Computed values

Crystal; Space group; System; Functional; Result
Mo₃S₃I; R3̄; (112̄0) slab, top layer S, then MoS; r²SCAN; displacement of surface sulfur atoms away from the middle of the slab -0.01 Å
Ag₂AlGeS₄; I4̄; -; r²SCAN; "mean Bader effective charge Q_B of Ag 0.44 e; mean Bader effective charge Q_B of Al 2.33 e; mean Bader effective charge Q_B of Ge 1.08 e; mean Bader effective charge Q_B of S -1.07 e"
Co₄Be₁₇Al₃; P4̄3m; -; PBEsol; room-temperature resistivity 20 micro-ohm cm
Zr₃PdNi₃Bi₄; Pm; -; PBEsol+DMFT; calculated bandgap energy 0.0 eV
KTbGeS₄; P2₁; -; r2SCAN+rVV10 shifted to the HSE06 gap; "refractive index n for 589 nm light polarised almost normal to the a–b plane 2.24; refractive index for 589 nm light polarised parallel to the b-axis 2.30; principal refractive index at 589 nm (4° from a) 2.36"
Cd₄ZnS₅; I4̄m2; -; PET-OMat-S+D3(BJ) (machine-learned potential); bulk modulus 62 GPa
AgHg₂InSe₄; Cm; -; r2SCAN+rVV10; "Pugh ratio (K/G) 3.71; longitudinal wave velocity 2.97 km/s; transverse elastic wave velocity v_t 1.32 km/s; average sound velocity 1.49 km/s; Debye temp. 146 K; κ_L,min 0.34 W/(m·K)"
MoSeCl₃; C2/c; -; r2SCAN+U+rVV10; "∂E_g/∂p 20.4 meV/GPa; calculated bandgap volume deformation potential α_V -0.34 eV; calculated volume deformation potential of the minimum direct band gap -0.46 eV; d ln M/d ln V 0.32; modulus of hydrostatic compression 16.7 GPa"